Simulation summary

With DFT (PBEsol), we obtain for ScInAl2O6 (space group P-3m1) a cell volume (10 atoms) of 106.4 Å³.

With r2SCAN+rVV10, we obtain for Zr2I3Br (space group Pmn21) a cell volume of 369.6 Å³ and a number of formula units Z of 2.

Calculations on monoclinic Zr-Ni-Zn compound Zr₃Ni₄Zn₂ (space group C2/m, no. 12) with HSE06 hybrid DFT yield a cell volume of 276.0 Å³ and a number of formula units Z of 2.

Calculations on orthorhombic Ta-W-Mo-Ru compound Ta₄WMoRu₂ (space group Amm2, no. 38) with PET-OMAD-S (machine-learned potential) yield a cell volume of 255.0 Å³ and a number of formula units Z of 2.

Calculations on orthorhombic Ni-In-Au-Zn compound Ni₈InAu₃Zn₄ (space group Immm, no. 71) with r2SCAN meta-GGA yield a cell volume (Z = 2) of 415.7 Å³.

Calculations on tetragonal Sn₂O (tin oxide) (space group P4/nmm, no. 129) with r2SCAN+rVV10 yield a cell volume (Z = 2) of 123.4 Å³ and a volume per atom of 20.57 Å³.

With GFN1-xTB (tight binding), we obtain for SiGe (space group P3m1) a cell volume (8 atoms) of 184.8 Å³.

With r2SCAN meta-GGA, we obtain for Bi4Rh4O13 (space group F-43m) a cell volume (84 atoms) of 1050 Å³.

With r2SCAN meta-GGA, we obtain for monoclinic La₃Cu₃BiSb₃ (lanthanum copper bismuth antimonide) (space group C2, no. 5) a cell volume (40 atoms) of 981.2 Å³.

Calculations on MgSiP2O8 (space group C2/m) with PET-OMAD-S (machine-learned potential) yield a cell volume of 241.6 Å³, a number of atoms in the cell of 24 and a volume per atom of 10.07 Å³.

With r2SCAN meta-GGA, we obtain for hexagonal MgCu₂Ge (magnesium copper germanide) (space group P6₃/mmc, no. 194) a cell volume (8 atoms) of 117.8 Å³ and a volume per atom of 14.72 Å³.

With r2SCAN meta-GGA, we obtain for monoclinic Ti₂RuO (titanium ruthenium oxide) (space group C2/m, no. 12) a cell volume of 1610 Å³ and a number of atoms in the cell of 128.

With DFT (PBE), we obtain for tetragonal Cu₂MoSe₄ (copper molybdenum selenide) (space group I4̄2m, no. 121) a cell volume (Z = 2) of 371.8 Å³.

With DFT-LDA, we obtain for orthorhombic VWSi₂ (vanadium tungsten silicide) (space group Pmmm, no. 47) a cell volume of 52.92 Å³ and a number of formula units Z of 1.

With rev-vdW-DF2, we obtain for Zr3PtGa5 (space group P-62m) a cell volume of 157.6 Å³ and a number of atoms in the cell of 9.

With PET-OMat-S (machine-learned potential), we obtain for SrZr2Pt2 (space group I4/mmm) a cell volume (10 atoms) of 242.5 Å³ and a volume per atom of 24.25 Å³.